DFT results

Q: What does MACE-MPA-0 (machine-learned potential) give for NbReSi (space group P-62m)?
A: The unit cell volume is 134.8 Å³ and the number of atoms in the cell is 9.

Q: What does r2SCAN+U give for Fe₂Sr₃TeO₉ (space group P3̄c1)?
A: The unit cell volume is 371.1 Å³ and the number of atoms in the cell is 30.

Task: estimate the DFT (PBEsol) result for HgLi₂SiTe₄ (space group I4̄2m).
Answer: unit cell volume 475.4 Å³, number of formula units Z 2 and volume per atom 29.71 Å³

Q: What does r2SCAN meta-GGA give for the strontium lead tungsten oxide SrPbW₂O₈ (space group I4̄)?
A: The volume of the conventional unit cell (24 atoms) is 358.4 Å³.

Task: estimate the DFT (PBE) result for the cerium ruthenium phosphide CeRuP (space group I4₁md).
Answer: unit cell volume 230.5 Å³ and number of formula units Z 4

Task: estimate the PET-OMat-S (machine-learned potential) result for WHfNbO6 (space group P312).
Answer: unit cell volume 112.9 Å³ and number of atoms in the cell 9

Q: What does HSE06 hybrid DFT give for Tl3PO4 (space group P63)?
A: The unit cell volume (Z = 2) is 348.0 Å³.

Q: What does SCAN give for ordered In₀.₅Ga₀.₅P₀.₅Sb₀.₅ (space group P3m1)?
A: The cell volume V (4 atoms) is 107.8 Å³ and the volume per atom is 26.94 Å³.

Q: What does r2SCAN+rVV10 give for Rb2TcCl6 (space group Fm-3m)?
A: The cell volume V is 960.8 Å³ and the number of formula units Z is 4.

Task: estimate the r2SCAN+rVV10 result for the rubidium strontium neptunium telluride Rb₃Sr₂NpTe₆ (space group C2/m).
Answer: unit cell volume (24 atoms) 958.1 Å³ and volume per atom 39.92 Å³

Q: What does MACE-MPA-0 (machine-learned potential) give for YSO (space group Cmce)?
A: The unit-cell volume (Z = 8) is 412.9 Å³.

Task: estimate the EAM (force field) result for L10 AuCu (space group P4/mmm).
Answer: cell volume V 28.85 Å³ and number of atoms in the cell 2